Calculated properties

helvite (Be₃Mn₄Si₃O₁₂S) by B3LYP => computed minimum vertical gap between the valence and conduction bands 5.02 eV
RbCuCl₄ (space group C2/c, No. 15) by HSE06 => computed minimum vertical gap between the valence and conduction bands 1.88 eV, computed SOC-corrected band gap 1.85 eV
Hg₃ZnTe₄ (space group P-43m, No. 215) by HSEsol => computed minimum vertical gap between the valence and conduction bands 0.45 eV, computed SOC-corrected band gap 0.14 eV, density 7.55 g/cc, energy relative to competing phases 7 meV atom⁻¹
Tl₂BaUCl₈ (space group Pmmm, No. 47) by HSE06 => computed minimum vertical gap between the valence and conduction bands 2.57 eV
Rb6BrCl5 (space group C2/m) by r2SCAN+rVV10 => computed minimum vertical gap between the valence and conduction bands 5.29 eV
Pb₂HgF₆ (space group Immm, No. 71) by r²SCAN => computed minimum vertical gap between the valence and conduction bands 3.39 eV, computed SOC-corrected band gap 3.11 eV
UVF₆ (space group Fm-3m, No. 225) by r2SCAN+U => computed minimum vertical gap between the valence and conduction bands 0.87 eV, computed SOC-corrected band gap 0.80 eV
SbAsF8 (space group P21/m) by HSE06 => computed minimum vertical gap between the valence and conduction bands 5.65 eV, computed SOC-corrected band gap 5.45 eV, computed min. direct gap (incl. SOC) 5.65 eV
KLi₂VO₄ (space group I-42m, No. 121) by r²SCAN => computed minimum vertical gap between the valence and conduction bands 4.21 eV
PbZr(BO3)2 (space group R-3c) by HSE06 => computed minimum vertical gap between the valence and conduction bands 5.60 eV, computed SOC-corrected band gap 4.85 eV, computed min. direct gap (incl. SOC) 5.02 eV
La₄N₂Se₃ (space group C2/c, No. 15) by HSE06 => computed minimum vertical gap between the valence and conduction bands 2.41 eV, computed SOC-corrected band gap 2.37 eV
KCaPuBr₆ (space group P-31c, No. 163) by HSE06 => computed minimum vertical gap between the valence and conduction bands 3.62 eV